DFT results

r2SCAN gives tetragonal Ti4Co5In (No. 123) a distance to the convex hull of 29 meV per atom, a cohesive energy (E_coh) of 4.82 eV per atom, a DOS at EF of 0.44 per eV per atom, a band-structure Sommerfeld coefficient γ_band of 10.4 mJ/(mol K²) and a crystal density of 7.29 g/cm³.
r2SCAN+rVV10 predicts that trigonal CsTlPb2Sb2 (No. 164) has a distance to the convex hull of 11 meV per atom, a cohesive energy (E_coh) of 2.73 eV per atom, a DOS at EF of 0.36 per eV per atom, a band-structure Sommerfeld coefficient γ_band of 5.10 mJ/(mol K²), a crystal density of 7.64 g/cm³ and a formation energy with SOC of -0.228 eV per atom.
r2SCAN predicts that orthorhombic CuSb2 (No. 58) has a distance to the convex hull of 88 meV per atom, a cohesive energy (E_coh) of 2.91 eV per atom, a DOS at EF of 0.42 per eV per atom, a band-structure Sommerfeld coefficient γ_band of 2.97 mJ/(mol K²), a crystal density of 7.36 g/cm³ and a formation energy with SOC of 0.089 eV per atom.
r2SCAN predicts that tetragonal CaMgSn6 (No. 123) has a distance to the convex hull of 135 meV per atom, a cohesive energy (E_coh) of 3.04 eV per atom, a DOS at EF of 0.35 per eV per atom, a band-structure Sommerfeld coefficient γ_band of 6.64 mJ/(mol K²), a crystal density of 6.17 g/cm³ and a formation energy with SOC of -0.116 eV per atom.
r2SCAN gives rhombohedral Ti4SnSe8 (No. 166) a distance to the convex hull of 29 meV per atom, a cohesive energy (E_coh) of 4.42 eV per atom, a DOS at EF of 0.49 per eV per atom, a band-structure Sommerfeld coefficient γ_band of 15.1 mJ/(mol K²), a crystal density of 4.91 g/cm³ and a formation energy with SOC of -1.166 eV per atom.
r2SCAN gives orthorhombic Y5Rh2Au2 (No. 64) a distance to the convex hull of 27 meV per atom, a cohesive energy (E_coh) of 5.08 eV per atom, a DOS at EF of 0.72 per eV per atom, a band-structure Sommerfeld coefficient γ_band of 15.39 mJ/(mol K²), a crystal density of 8.12 g/cm³ and a formation energy with SOC of -0.836 eV per atom.
r2SCAN predicts that monoclinic CrFeCoNi (No. 6) has a distance to the convex hull of 219 meV per atom, a cohesive energy (E_coh) of 4.28 eV per atom, a DOS at EF of 0.72 per eV per atom, a band-structure Sommerfeld coefficient γ_band of 6.76 mJ/(mol K²) and a crystal density of 8.17 g/cm³. Experiment gives CrFeCoNi (fcc, Fm-3m) a density of 8.229 g/cm³ (polycrystal).
r2SCAN gives hexagonal NbPtGe (No. 189) a distance to the convex hull of 41 meV per atom, a cohesive energy (E_coh) of 5.87 eV per atom, a DOS at EF of 0.31 per eV per atom, a band-structure Sommerfeld coefficient γ_band of 2.22 mJ/(mol K²), a crystal density of 12.39 g/cm³ and a formation energy with SOC of -0.530 eV per atom.